Calculated properties

Compound  Symmetry  Theory  Result  lab value
Mg2Os(CN)6  Immm  r²SCAN+rVV10  calculated least direct gap 4.15 eV  -
AgTlTe  Pnma  HSE06  calculated least direct gap 1.11 eV; energy above competing phases -30 meV/atom  -
KTlTe2  P-6m2  HSE06  calculated least direct gap 1.22 eV  -
CaB₂F₈  I4/m  HSE06  calculated least direct gap 10.48 eV  -
ilmenite-type MnMgO₃  -  r²SCAN+rVV10  calculated least direct gap 2.79 eV  -
Na5MgSnSb  P-6m2  r²SCAN+rVV10  calculated least direct gap 0.56 eV  -
SnBeF₄  P2₁/m  HSE06  calculated least direct gap 5.83 eV  -
cubic ZrMgF₆  -  HSE06  calculated least direct gap 9.15 eV  -
CrF₂  P2₁/c  PBE0  calculated least direct gap 4.86 eV; density 3.73 g/cm³  density 3.79 g/cm³ (298 K)
RbBF4  F-43m  HSE06  calculated least direct gap 9.40 eV  -
corundum-type Co₂O₃  -  r2SCAN  calculated least direct gap 1.41 eV  -
CdRaSiTe₄  I4̄  HSE06+D3  calculated least direct gap 1.07 eV; density 5.98 g/cm³; energy above competing phases 14 meV/atom  -
Zn₃YCsTe₅  R3m  HSE06  calculated least direct gap 1.96 eV  -
ZnNaN  P4/nmm  r2SCAN  calculated least direct gap 0.36 eV  -
BaPb2TeO6  C2/m  r²SCANh  calculated least direct gap 3.38 eV; density 7.89 g/cm³; energy above competing phases 81 meV/atom  -
AlPO₄  Cc  r²SCAN0  calculated least direct gap 8.83 eV; density 2.52 g/cm³; energy above competing phases 10 meV/atom  AlPO4 (phase not stated): density 2.56 g/cm³ (296 K)